Calculated properties

When Hf2Cu2SnSiAs2 (space group P-4m2) is calculated with mBEEF, the unit-cell volume is 131.5 Å³ and the number of atoms in the cell is 8.

We ran r²SCAN0 on yttrium tungsten oxide (Y₂W₃O₁₂) (space group C2/c, No. 15) and found that its conventional cell volume is 1112 Å³ and its number of atoms in the cell is 68.